formula	symmetry	theory	result
CdHg2Zn2Se5	No. 160	SevenNet-l3i5 (machine-learned potential)	cell volume (hexagonal axes, 60 atoms) 1663 Å³
Sr2MgNi16	No. 160	DFT-r2SCAN	unit-cell volume (hexagonal axes) 745.0 Å³; number of atoms in the cell 57; volume per atom 13.07 Å³
MgPd3Ag2	P-3m1	PET-OMat-S (machine-learned potential)	unit-cell volume (Z = 1) 98.16 Å³
La2OS2	No. 72	MACE-MPA-0 (machine-learned potential)	unit cell volume 449.8 Å³; number of atoms in the cell 20
TaV3Pt8Ni4	I222	DFT-r2SCAN	cell volume V (Z = 2) 442.3 Å³
Ni5CuAl4	P4/mmm	DFT-PBEsol	unit cell volume (10 atoms) 115.3 Å³
BaRh4P4	No. 65	r²SCAN+rVV10	unit cell volume (18 atoms) 387.2 Å³
Ca5Y	P4/mmm	DFT-r2SCAN	conventional cell volume (Z = 1) 246.9 Å³